DFT results

| Formula | Space group | Case | Theory | Remark | Result |
|---|---|---|---|---|---|
| La2H5 | I41/amd | electrons | r2SCAN + spin-orbit coupling | The undoped crystal's own electrons and holes change the coefficient by 10 μV/K or more up to 10²¹ per cm³ at 300 K, up to 10²¹ at 600 K and up to 10²¹ at 900 K, and the second set's often at heavier doping and lower temperature too. Those values hang on the overlap, and on giving electrons and holes the same relaxation time. r2SCAN can close a real gap. HSE06 gives these bands no gap | Seebeck coefficient at 300 K (doping 1e+18 per cm³) -6 μV/K; Seebeck coefficient at 300 K (doping 1e+19 per cm³) -6 μV/K; Seebeck coefficient at 300 K (doping 1e+20 per cm³) -6 μV/K; Seebeck coefficient at 300 K (doping 1e+21 per cm³) -10 μV/K |
| Y4TiO4Se4 | C2/m | electrons | HSE06 + spin-orbit coupling | - | Seebeck coefficient at 300 K (doping 1e+18 per cm³) -562 μV/K; Seebeck coefficient at 300 K (doping 1e+19 per cm³) -365 μV/K; Seebeck coefficient at 300 K (doping 1e+20 per cm³) -179 μV/K; Seebeck coefficient at 300 K (doping 1e+21 per cm³) -11 μV/K |
| Zn4P6N12S | I-43m | electrons | HSE06 + spin-orbit coupling | - | Seebeck coefficient at 300 K (doping 1e+18 per cm³) -494 μV/K; Seebeck coefficient at 300 K (doping 1e+19 per cm³) -297 μV/K; Seebeck coefficient at 300 K (doping 1e+20 per cm³) -122 μV/K; Seebeck coefficient at 300 K (doping 1e+21 per cm³) -56 μV/K |
| Bi3ScSe6 | P21/m | holes | HSE06 + spin-orbit coupling | - | Seebeck coefficient at 300 K (doping 1e+18 per cm³) 482 μV/K; Seebeck coefficient at 300 K (doping 1e+19 per cm³) 287 μV/K; Seebeck coefficient at 300 K (doping 1e+20 per cm³) 110 μV/K; Seebeck coefficient at 300 K (doping 1e+21 per cm³) 34 μV/K |
| LiCa4B3N6 | Im-3m | electrons | HSE06 + spin-orbit coupling | - | Seebeck coefficient at 300 K (doping 1e+18 per cm³) -378 μV/K; Seebeck coefficient at 300 K (doping 1e+19 per cm³) -189 μV/K; Seebeck coefficient at 300 K (doping 1e+20 per cm³) -57 μV/K |
| GeB4O7 | Pmn21 | electrons | r2SCAN + spin-orbit coupling | - | Seebeck coefficient at 300 K (doping 1e+18 per cm³) -477 μV/K; Seebeck coefficient at 300 K (doping 1e+19 per cm³) -282 μV/K; Seebeck coefficient at 300 K (doping 1e+20 per cm³) -114 μV/K; Seebeck coefficient at 300 K (doping 1e+21 per cm³) -23 μV/K |
| BaGe2As2 | P42mc | electrons | r2SCAN + spin-orbit coupling | The undoped crystal's own electrons and holes change the coefficient by 10 μV/K or more up to 10¹⁸ per cm³ at 600 K and up to 10¹⁹ at 900 K, and the second set's often at heavier doping and lower temperature too. Those values hang on the gap, and on giving electrons and holes the same relaxation time. r2SCAN usually makes a gap too narrow. HSE06 gives these bands a gap of 0.69 eV | Seebeck coefficient at 300 K (doping 1e+18 per cm³) -466 μV/K; Seebeck coefficient at 300 K (doping 1e+19 per cm³) -273 μV/K; Seebeck coefficient at 300 K (doping 1e+20 per cm³) -115 μV/K; Seebeck coefficient at 300 K (doping 1e+21 per cm³) -24 μV/K |
| CsPbBr3 | P4/mbm | electrons | HSE06 + spin-orbit coupling | - | Seebeck coefficient at 300 K (doping 1e+18 per cm³) -292 μV/K; Seebeck coefficient at 300 K (doping 1e+19 per cm³) -121 μV/K; Seebeck coefficient at 300 K (doping 1e+20 per cm³) -37 μV/K |
| cubic perovskite strontium hafnate | - | electrons | HSE06 + spin-orbit coupling | - | Seebeck coefficient at 300 K (doping 1e+18 per cm³) -477 μV/K; Seebeck coefficient at 300 K (doping 1e+19 per cm³) -282 μV/K; Seebeck coefficient at 300 K (doping 1e+20 per cm³) -116 μV/K; Seebeck coefficient at 300 K (doping 1e+21 per cm³) -39 μV/K |
| SrCuInS3 | P21/m | electrons | r2SCAN + spin-orbit coupling | The undoped crystal's own electrons and holes change the coefficient by 10 μV/K or more up to 10¹⁸ per cm³ at 900 K, and the second set's often at heavier doping and lower temperature too. Those values hang on the gap, and on giving electrons and holes the same relaxation time. r2SCAN usually makes a gap too narrow. HSE06 gives these bands a gap of 1.67 eV | Seebeck coefficient at 300 K (doping 1e+18 per cm³) -343 μV/K; Seebeck coefficient at 300 K (doping 1e+19 per cm³) -171 μV/K; Seebeck coefficient at 300 K (doping 1e+20 per cm³) -92 μV/K; Seebeck coefficient at 300 K (doping 1e+21 per cm³) -52 μV/K |
| BaYAgS3 | Cmcm | holes | r2SCAN + spin-orbit coupling | - | Seebeck coefficient at 300 K (doping 1e+18 per cm³) 492 μV/K; Seebeck coefficient at 300 K (doping 1e+19 per cm³) 300 μV/K; Seebeck coefficient at 300 K (doping 1e+20 per cm³) 149 μV/K; Seebeck coefficient at 300 K (doping 1e+21 per cm³) 65 μV/K |
| ordered Mg0.5Zn0.5O | Pmc21 | holes | HSE06 + spin-orbit coupling | - | Seebeck coefficient at 300 K (doping 1e+18 per cm³) 718 μV/K; Seebeck coefficient at 300 K (doping 1e+19 per cm³) 520 μV/K; Seebeck coefficient at 300 K (doping 1e+20 per cm³) 323 μV/K; Seebeck coefficient at 300 K (doping 1e+21 per cm³) 141 μV/K |